Calculated properties

Within DFT (PBEsol), BaCaS2 in R-3m is found to have an entropy at 298.15 K of 135.68 J/(mol K).
Within DFT (r2SCAN), As₃Rh₄Sn in Pm is found to have an energy above the convex hull of 32 meV/atom, an atomization energy per atom of 4.74 eV atom⁻¹, a N(EF) of 0.42 per eV per atom, a band-structure Sommerfeld coefficient γ_band of 8.00 mJ/(mol K²), a mass density of 9.63 g/cm^3 and a formation energy E_f calculated with spin–orbit coupling (SOC) of -0.527 eV atom⁻¹.
Within r²SCAN+rVV10, BiLa₃Pt in Pnma is found to have an energy above the convex hull of 41 meV/atom, an atomization energy per atom of 5.29 eV atom⁻¹, a N(EF) of 0.76 per eV per atom, a band-structure Sommerfeld coefficient γ_band of 8.95 mJ/(mol K²), a mass density of 8.47 g/cm^3 and a formation energy E_f calculated with spin–orbit coupling (SOC) of -1.008 eV atom⁻¹.
AcO in P-3m1 was studied in r²SCAN+rVV10, harmonic, at constant volume, where its harmonic phonon specific heat Cph at 298 K using the r2SCAN functional equals 44.8 J/(mol K).
Within DFT (r2SCAN), As₆Ca₃Hf₂Zr in C2/m is found to have an energy above the convex hull of 0.0 meV/atom, an atomization energy per atom of 4.86 eV atom⁻¹, a N(EF) of 0.11 per eV per atom, a band-structure Sommerfeld coefficient γ_band of 3.2 mJ/(mol K²), a mass density of 6.16 g/cm^3 and a formation energy E_f calculated with spin–orbit coupling (SOC) of -1.374 eV atom⁻¹.
CaRhZn₂ in Cmcm was studied in DFT (r2SCAN), where its energy above the convex hull equals 44 meV/atom, its atomization energy per atom equals 3.06 eV atom⁻¹, its N(EF) equals 0.38 per eV per atom, its band-structure Sommerfeld coefficient γ_band equals 3.64 mJ/(mol K²) and its mass density equals 6.05 g/cm^3.
Within PBEsol+DMFT, Ir₅Pd in Cmmm is found to have an electronic specific heat coefficient of 16.470 mJ/(mol K²).
LiSn4Se8 in F-43m was studied in r²SCAN+rVV10, quasi-harmonic to first order, at constant pressure, with the electrons' part, if any, where its Cp(300 K) from r2SCAN equals 315 J/(mol K).
As₂PdRhSr in I4̄m2 was studied in DFT (r2SCAN), where its energy above the convex hull equals 76 meV/atom, its atomization energy per atom equals 4.22 eV atom⁻¹, its N(EF) equals 0.68 per eV per atom, its band-structure Sommerfeld coefficient γ_band equals 8.05 mJ/(mol K²) and its mass density equals 7.52 g/cm^3.
MgO₆PtTe in P4₂nm was studied in DFT (r2SCAN), where its S_vib(50 K) equals 5.4 J/(mol K), its S_vib(100 K) equals 27.9 J/(mol K), its S_vib(200 K) equals 85.5 J/(mol K), its S_vib(298 K) equals 141.3 J/(mol K), its S_vib(600 K) equals 270.0 J/(mol K) and its S_vib(1000 K) equals 378.0 J/(mol K).
Within DFT (r2SCAN), Au₂NiSn₄ in R3̄m is found to have an energy above the convex hull of 61 meV/atom, an atomization energy per atom of 3.60 eV atom⁻¹, a N(EF) of 0.45 per eV per atom, a band-structure Sommerfeld coefficient γ_band of 7.42 mJ/(mol K²), a mass density of 10.01 g/cm^3 and a formation energy E_f calculated with spin–orbit coupling (SOC) of -0.100 eV atom⁻¹.
Within r²SCAN+rVV10, amorphous germanium-phosphorus-selenium (15 at.% Ge, 12 at.% P and 73 at.% Se) (remark: a learned potential made the glass) is found to have a S_vib at T = 300 K of 4.75 k_B per atom and a ZPVE of 30.2 meV/atom.
Within PBEsol+DMFT, Pb2HfNbO6 in R3m is found to have an electronic specific heat coefficient of 18.72 mJ/(mol K²).
Within DFT (r2SCAN), C₂Ge₂TiV₃ in P3m1 is found to have an energy above the convex hull of 5 meV/atom, an atomization energy per atom of 5.83 eV atom⁻¹, a N(EF) of 0.48 per eV per atom, a band-structure Sommerfeld coefficient γ_band of 9.12 mJ/(mol K²) and a mass density of 6.35 g/cm^3.
Au₆MgTi in C2/m was studied in DFT (r2SCAN), where its energy above the convex hull equals 33 meV/atom, its atomization energy per atom equals 3.73 eV atom⁻¹, its N(EF) equals 0.40 per eV per atom, its band-structure Sommerfeld coefficient γ_band equals 7.52 mJ/(mol K²), its mass density equals 15.23 g/cm^3 and its formation energy E_f calculated with spin–orbit coupling (SOC) equals -0.379 eV atom⁻¹.
Within DFT (r2SCAN), hexagonal ErSi₂ is found to have an energy above the convex hull of 110 meV/atom, a N(EF) of 0.60 per eV per atom, a band-structure Sommerfeld coefficient γ_band of 4.26 mJ/(mol K²) and a mass density of 6.69 g/cm^3. Experimentally, it has a density of 7.31 g/cm³ (X-ray density).
Within r²SCAN+rVV10, AcSb in Fm3̄m is found to have an energy above the convex hull of 0.0 meV/atom, an atomization energy per atom of 4.82 eV atom⁻¹, a N(EF) of 0.02 per eV per atom, a band-structure Sommerfeld coefficient γ_band of 0.10 mJ/(mol K²), a mass density of 7.46 g/cm^3 and a formation energy E_f calculated with spin–orbit coupling (SOC) of -1.502 eV atom⁻¹.
Within DFT (r2SCAN), CaGe₂PdRh in I4̄m2 is found to have an energy above the convex hull of 31 meV/atom, an atomization energy per atom of 4.64 eV atom⁻¹, a N(EF) of 0.53 per eV per atom, a band-structure Sommerfeld coefficient γ_band of 6.20 mJ/(mol K²) and a mass density of 7.21 g/cm^3.
corundum-type O₃Rh₂ was studied in DFT (r2SCAN), where its S_vib(50 K) equals 2.5 J/(mol K), its S_vib(100 K) equals 13.0 J/(mol K), its S_vib(200 K) equals 43.5 J/(mol K), its S_vib(298 K) equals 74.5 J/(mol K), its S_vib(600 K) equals 146.5 J/(mol K) and its S_vib(1000 K) equals 206.5 J/(mol K).
NpRb₃Sn₂Te₆ in C2/m was studied in r²SCAN+rVV10, where its energy above the convex hull equals 51 meV/atom, its atomization energy per atom equals 3.34 eV atom⁻¹, its N(EF) equals 0.34 per eV per atom, its band-structure Sommerfeld coefficient γ_band equals 9.7 mJ/(mol K²), its mass density equals 5.51 g/cm^3 and its formation energy E_f calculated with spin–orbit coupling (SOC) equals -0.891 eV atom⁻¹.
rock-salt HfN in Fm-3m was studied in r²SCAN, harmonic, at constant volume, where its harmonic phonon specific heat Cph at 298 K using the r2SCAN functional equals 39.8 J/(mol K). In experiments on HfN (Fm-3m), the heat capacity is 40.4 J/(mol K).
a-Si₃₂.₅Li₁.₇O₆₅.₈ was studied in r²SCAN+rVV10 (remark: a learned potential made the glass), where its S_vib at T = 300 K equals 1.68 k_B per atom and its ZPVE equals 104 meV/atom.
AsO₆Rh₂ in Pnnm was studied in DFT (r2SCAN), where its energy above the convex hull equals 13 meV/atom, its atomization energy per atom equals 4.47 eV atom⁻¹, its N(EF) equals 0.41 per eV per atom, its band-structure Sommerfeld coefficient γ_band equals 8.73 mJ/(mol K²) and its mass density equals 6.66 g/cm^3.
CoIn₂O₆Sn in R3 was studied in r²SCAN+U, where its Cv (T = 50 K) equals 28 J/(mol K), its Cv (T = 100 K) equals 80 J/(mol K), its Cv (T = 200 K) equals 157 J/(mol K), its Cv (T = 298 K) equals 196 J/(mol K), its Cv (T = 600 K) equals 233 J/(mol K) and its Cv (T = 1000 K) equals 243 J/(mol K).
alpha-O₄Sr₂V (-1.5% biaxial strain in the (100) plane, other dimensions held) was studied in PBEsol+DMFT, where its electronic specific heat coefficient equals 31.570 mJ/(mol K²).
Within DFT (r2SCAN), Au₁₇Sr₂ in R3̄m is found to have an energy above the convex hull of 0.0 meV/atom, an atomization energy per atom of 3.56 eV atom⁻¹, a N(EF) of 0.21 per eV per atom, a band-structure Sommerfeld coefficient γ_band of 9.5 mJ/(mol K²), a mass density of 15.45 g/cm^3 and a formation energy E_f calculated with spin–orbit coupling (SOC) of -0.304 eV atom⁻¹.
Within DFT (r2SCAN), Ta8W in I4/mmm is found to have a Cv (T = 50 K) of 88.2 J/(mol K), a Cv (T = 100 K) of 171.0 J/(mol K), a Cv (T = 200 K) of 208.8 J/(mol K), a Cv (T = 298 K) of 217.8 J/(mol K), a Cv (T = 600 K) of 222.3 J/(mol K) and a Cv (T = 1000 K) of 224.1 J/(mol K).
IrLaSn₂ in Cmcm was studied in DFT (r2SCAN), where its energy above the convex hull equals 13 meV/atom, its atomization energy per atom equals 5.16 eV atom⁻¹, its N(EF) equals 0.44 per eV per atom, its band-structure Sommerfeld coefficient γ_band equals 4.16 mJ/(mol K²), its mass density equals 9.41 g/cm^3 and its formation energy E_f calculated with spin–orbit coupling (SOC) equals -0.759 eV atom⁻¹.
Within PBEsol+DMFT, Co₄Rh in I4/m is found to have an electronic specific heat coefficient of 53.85 mJ/(mol K²).
Within DFT (r2SCAN), Ga₂Ir₂Mg in P4/mbm is found to have an energy above the convex hull of 16 meV/atom, an atomization energy per atom of 4.85 eV atom⁻¹, a N(EF) of 0.24 per eV per atom, a band-structure Sommerfeld coefficient γ_band of 2.80 mJ/(mol K²), a mass density of 12.08 g/cm^3 and a formation energy E_f calculated with spin–orbit coupling (SOC) of -0.492 eV atom⁻¹.
Within DFT (r2SCAN), Ca2La3Ru in Immm is found to have an energy above the convex hull of 46 meV/atom, an atomization energy per atom of 3.84 eV atom⁻¹, a N(EF) of 1.18 per eV per atom, a band-structure Sommerfeld coefficient γ_band of 16.74 mJ/(mol K²) and a mass density of 4.34 g/cm^3.
Within r²SCAN+rVV10, CoK₆S₄ in P6₃mc is found to have a Cv (T = 50 K) of 94 J/(mol K), a Cv (T = 100 K) of 189 J/(mol K), a Cv (T = 200 K) of 246 J/(mol K), a Cv (T = 298 K) of 262 J/(mol K), a Cv (T = 600 K) of 271 J/(mol K) and a Cv (T = 1000 K) of 273 J/(mol K).